Simulation summary

We ran r²SCAN+rVV10 on a Fm-3m TbAs(100)/Pnma BaBr2(001) stack and found that its shortest distance across the interface is 2.95 Å and its interface dipole potential is 0.52 eV.
We ran Boltzmann equation in r²SCAN+U on BaLaSmCuO5 (Cmmm) (remark: without scattering by spins) and found that its ratio of maximum to minimum directional lattice thermal conductivity at 300 K from the Boltzmann transport equation with r2SCAN+U is 1.27, its r2SCAN+U BTE phonon thermal conductivity κph in the direction of poorest heat conduction at 300 K is 2.74 W m⁻¹ K⁻¹ and its average κ_lat (r2SCAN+U, 300 K) is 3.05 W m⁻¹ K⁻¹.
When C10H8Br2HgN2S2 (C2/c, monoclinic) is calculated with r²SCAN+rVV10 shifted to the HSE06 gap, the n∞ is 1.88, the high-frequency dielectric constant is 3.54, the index of refraction at 589 nm is 1.94, the double refraction at long wavelengths is 0.215, the double refraction for 589 nm light is 0.235 and the V-number is 20.
We ran DFT-HSE06 on MnP4O12 (P2_1, monoclinic) and found that its largest absolute integrated magnetization in any Mn atomic sphere is 2.57 μB.
We ran r²SCAN+rVV10 on LaUSe4 (C2/m) and found that its me* along b is 3.5 mₑ, its electron effective mass in a direction tilted 19 degrees from the a axis is 14 mₑ and its electron effective mass at 19° from c* is 25 mₑ.
We ran DFT-r2SCAN on BaGaAlO4 (C2, monoclinic) and found that its bulk modulus B0 is 78 GPa.
We ran PET-MAD-S 1.6 (machine-learned potential) on SrMoW5S8 (P1, triclinic) (P = 15 GPa) and found that its mean atomic volume is 16.5 Å^3/atom.
We ran DFT-r2SCAN on Co2Sn3Te3(11-20) (R-3, rhombohedral) (outermost layer 2 Sn, subsurface 2 Te, from the bulk band edges) and found that its surface electron affinity χ is 4.09 eV.
When Sr2CaLaIr (P4/mmm, tetragonal) is calculated with DFT-r2SCAN, the absolute value of eQV_zz/h at the calcium nucleus is 0.640 MHz, the highest ν_NQR(Ca) is 0.137 MHz and the La quadrupolar asymmetry parameter ηQ is 0.00.
We ran r²SCAN + SOC on hole transport in bradleyite (Na3Mg(CO3)(PO4)) (remark: The holes are so heavy that they may hop rather than move in bands, which the calculation assumes) and found that its maximum PF/τ at 300 K is 7.2 ×10¹⁰ W/(m K² s), its maximum PF/τ at 600 K is 7.5 ×10¹⁰ W/(m K² s) and its maximum PF/τ at 900 K is 7.6 ×10¹⁰ W/(m K² s).
When HgGeSe (Pmn2_1, orthorhombic) is calculated with DFT-r2SCAN (remark: signs depend on the cell's orientation), the nonlinear optical coefficient d33 is -62.2 pm/V, the nonlinear optical coefficient d31 is -9.13 pm/V and the nonlinear optical coefficient d32 is -2.42 pm/V.
We ran N12-SX on Cu4ZnCdSi2S4Se4 (P1, triclinic) and found that its calculated smallest direct gap is 2.026 eV.
When Rb2AuCl (Cmcm, orthorhombic) ([010] axis strained by +2.4%, remaining dimensions unchanged) is calculated with PET-OMAD-S (machine-learned potential), the energy difference ΔE with respect to the unstrained lattice is 1.404 meV atom⁻¹ and the longitudinal stress in uniaxial tension (+) or compression (−) is 0.503 GPa.
When Ni9Al3C (P4/mmm) is calculated with DFT-r2SCAN, the ΔHf is -0.34 eV per atom.
When BaIn2As2 (P2_1/m, monoclinic) is calculated with r²SCAN+rVV10, the bulk modulus B0 is 42 GPa.
When Tl2Cu2SnS4 (Ibam, orthorhombic) is calculated with SCAN, the ΔHf is -0.38 eV per atom.
We ran DFT-r2SCAN on NiAl3 (Pnma) and found that its spin polarization of the current (negative for minority spin) is 0.00 %, its minimum plasma energy ħω_p over all directions is 4.62 eV, its highest Drude plasma frequency along any direction is 5.20 eV, its ρλ product is 15.7 10⁻¹⁶ Ω m², its best-axis resistivity scaling figure of merit ρ0 × λ is 13.5 10⁻¹⁶ Ω m² and its product of bulk resistivity and mean free path along the least favourable axis is 18.4 10⁻¹⁶ Ω m².
We ran DFT-r2SCAN on Na4P2S6 (C2/m) and found that its ΔHf is -1.01 eV per atom.
When K(UO2)2(C2O4)2(OH)·2H2O (P2_1/m, monoclinic) is calculated with r²SCAN+U shifted to the HSE06 gap, the n∞ is 1.65, the high-frequency dielectric constant is 2.71, the index of refraction at 589 nm is 1.67, the double refraction at long wavelengths is 0.093, the double refraction for 589 nm light is 0.104 and the V-number is 35.
We ran MACE-MPA-0 (machine-learned potential) on MgCuN (P42/mmc) (remark: without LO-TO splitting) and found that its ω_max(Γ) is 855 cm^-1.
When Ba2InAl4Ge3 (P-4m2, tetragonal) is calculated with DFT-r2SCAN, the closest Al–Ge contact distance is 2.63 Å, the closest In–Al contact distance is 2.75 Å and the closest Ba–In contact distance is 3.52 Å.
When Y2Pd4GaSn3 (P-4m2, tetragonal) is calculated with DFT-r2SCAN, the Y-site Vzz is 2.79 ×10²¹ V/m², the Y quadrupolar asymmetry parameter ηQ is 0.24, the Ga-site Vzz is -3.78 ×10²¹ V/m², the Ga quadrupolar asymmetry parameter ηQ is 0.00, the absolute value of eQV_zz/h at the gallium nucleus is 15.6 MHz and the highest ν_NQR(Ga) is 7.81 MHz.
When ScGa2N3 (Imm2, orthorhombic) (in the ScIn2N3 lattice) is calculated with SCAN0, the calculated bandgap is 3.23 eV.
We ran r²SCAN+rVV10 with HSE06 band edges on the V_As defect in Ge2SiAs3 (C2/m, monoclinic) (Wyckoff position 4i (0.34, 0, 0.95), at the chemical potential limit that most favours the defect) and found that its formation energy (charge +1, Fermi level at VBM) is 2.40 eV, its formation energy (charge 0, Fermi level at VBM) is 2.30 eV, its formation energy (charge -1, Fermi level at VBM) is 2.66 eV, its formation energy (charge -2, Fermi level at VBM) is 3.48 eV and its formation energy (charge -3, Fermi level at VBM) is 4.64 eV.